Simulation summary

PBEsol gives CsPbBiCl6 (space group P312) (remark: without LO-TO splitting) a maximum zone-center phonon frequency (no LO-TO splitting) of 239 cm^-1.
DD-RSH-CAM predicts that an O monovacancy in orthorhombic dizinc stannate (Zn2SnO4) (space group Cmmm) (Wyckoff 4j, x = 0, y = 0.28, z = 0.5) (remark: further charges may be stable) has a charge-state transition level (2+/0) referenced to the VBM of 2.84 eV and a charge-state transition level (2+/0) under the CBM of 0.87 eV.
r²SCAN gives the (001) surface of Hf5Si4 (space group P41212) (ending in Hf over Hf and Si and, on the other side, ending in Hf over Si) an average surface formation energy of 2.18 J m⁻² and an average of the principal surface stresses (mean of both faces, tension positive) of 1.8 N/m.
r²SCAN+U gives Ba3Fe2ZrO8 (space group P-3m1) a Néel temperature of 31 K, a MFA critical temperature Tc of 43 K, a θCW of -70 K, a width of the magnon spectrum of 4.8 meV and a maximum magnon velocity of 2.8 km/s.
r²SCAN gives monoclinic scandium oxide fluoride (ScOF) (space group P2_1/c) (for T = 300 K) a lattice thermal conductivity (κl) along [100] of 6.3 W/m·K, a b-direction phonon thermal conductivity kph of 5.7 W/m·K and a κph ∥ c of 6.7 W/m·K.
r²SCAN+rVV10 with HSE06 band edges predicts that F-43m ZnS(110) on I41/a BaAu2O4(112) has a VBO (ZnS − BaAu2O4) of 0.50 eV and a CBO (ZnS − BaAu2O4) of 0.90 eV.
r²SCAN gives orthorhombic osmium tin boride Os2SnB (space group Pmmn) a compression modulus of 230 GPa.
r²SCAN predicts that orthorhombic intermetallic CaPdSn6 (space group Amm2) has an absolute value of eQV_zz/h at the palladium nucleus of 25.2 MHz and a highest pure quadrupole resonance frequency of palladium of 6.81 MHz.